Simulation summary

- orthorhombic potassium lithium cobalt phosphide K2LiCoP2 (space group Ibam, no. 72): DFT-PBE unit cell volume (Z = 4) 523.7 Å³
- tetragonal vanadium chromium sulfide V4CrS4 (space group I4/m, no. 87): DFT-PBEsol unit cell volume 240.8 Å³, number of atoms in the cell 18
- Y2Sc2CAs2 (space group I4/mmm): PET-OMAD-S (machine-learned potential) unit cell volume (14 atoms) 275.2 Å³
- rhombohedral neodymium nickel silicide Nd4Ni3Si (space group R32, no. 155): DFT-PBE unit cell volume (hexagonal axes, 48 atoms) 1090 Å³
- KLaTi2O6 (space group Amm2): MACE-MPA-0 (machine-learned potential) unit cell volume 244.1 Å³, number of formula units Z 2
- Zr2Ni4ZnAl (space group P-3m1): SevenNet-0 (machine-learned potential) unit cell volume 118.3 Å³, number of atoms in the cell 8
- orthorhombic CdZnSeTe (space group Pmm2, no. 25): PET-OMat-S+D3(BJ) (machine-learned potential) unit cell volume (4 atoms) 102.6 Å³
- RbCdCl3 (space group P63/mmc): DFT-r2SCAN unit cell volume 291.4 Å³, number of atoms in the cell 10, volume per atom 29.14 Å³
- monoclinic zirconium tin sulfide Zr2SnS6 (space group C2/m, no. 12): rVV10 unit cell volume (Z = 2) 422.8 Å³
- orthorhombic yttrium palladium germanide Y2PdGe (space group Amm2, no. 38): OFR2 unit cell volume (8 atoms) 178.2 Å³, volume per atom 22.28 Å³
- tetragonal cadmium aluminum indium selenide CdAlInSe4 (space group I-4, no. 82): DFT-PBEsol unit cell volume 370.9 Å³, number of atoms in the cell 14
- cubic TaSbO3 (space group F-43m, no. 216): r²SCAN+D4 unit cell volume 1194 Å³, number of atoms in the cell 80, volume per atom 14.92 Å³
- orthorhombic intermetallic Y3Cu4Zn2 (space group Amm2, no. 38): DFT-r2SCAN unit cell volume (18 atoms) 328.5 Å³
- orthorhombic intermetallic PdCoPt4 (space group Pmmm, no. 47): GAM (remark: doubtful) unit cell volume (6 atoms) 91.32 Å³
- orthorhombic indium gallium scandium arsenide In4GaScAs6 (space group Pmm2, no. 25): DFT-r2SCAN unit cell volume (12 atoms) 330.2 Å³
- hexagonal intermetallic AgIn4 (space group P-6m2, no. 187): DFT (LDA) unit cell volume (10 atoms) 228.3 Å³
- tetragonal intermetallic NbRh2Al (space group P4/mmm, no. 123): DFT-PBEsol unit cell volume 56.99 Å³, number of formula units Z 1
- hexagonal GaP: DFT (LDA) unit cell volume (4 atoms) 80.24 Å³, volume per atom 20.06 Å³
- tetragonal SnSi3Ge4 (space group I-42m, no. 121): MACE-MPA-0 (machine-learned potential) unit cell volume 743.4 Å³, number of formula units Z 4, volume per atom 23.23 Å³
- monoclinic Hf2ZrWNi2Si6 (space group Cm, no. 8): DFT-r2SCAN unit cell volume 368.3 Å³, number of atoms in the cell 24, volume per atom 15.35 Å³
- Ca4Cl3FAt4 (space group I-42m): r²SCAN+rVV10+SOC unit cell volume (Z = 2) 719.1 Å³
- monoclinic B3Al2NP4 (space group Cm, no. 8): DFT-PBEsol unit cell volume 307.0 Å³, number of formula units Z 2
- monoclinic copper palladium fluoride Cu2Pd3F10 (space group P2_1/c, no. 14): DFT-r2SCAN unit cell volume 387.6 Å³, number of formula units Z 2
- TiCl3 (space group C2/c): r²SCAN+U unit cell volume 365.3 Å³, number of formula units Z 4
- Hf2TaS3Te3 (space group P3m1): rVV10 unit cell volume 230.8 Å³, number of atoms in the cell 9
- tetragonal intermetallic Pt2AgZn (space group P4/mmm, no. 123): r²SCAN+D3(BJ)-ATM unit cell volume 60.16 Å³, number of atoms in the cell 4
- monoclinic intermetallic SrMgAg2In2 (space group C2/m, no. 12): PET-MAD-S 1.6 (machine-learned potential) unit cell volume 294.9 Å³, number of formula units Z 2, volume per atom 24.58 Å³
- trigonal Cd2Hg2SeTe3 (space group P3m1, no. 156): DFT-r2SCAN unit cell volume (8 atoms) 271.2 Å³
- cubic Laves phase PrPt2: vdW-DF3-opt2 unit cell volume (Z = 8) 470.2 Å³
- tetragonal Si2GeC (space group P-4m2, no. 115): DFT-PBEsol unit cell volume (4 atoms) 60.73 Å³
- hexagonal MgCN3H3 (space group P6_3/m, no. 176): DFT-HSE06 unit cell volume 126.7 Å³, number of formula units Z 2
- rhombohedral intermetallic La2CuAg (space group R3m, no. 160): DFT-HSE06 unit cell volume (hexagonal axes, 12 atoms) 362.9 Å³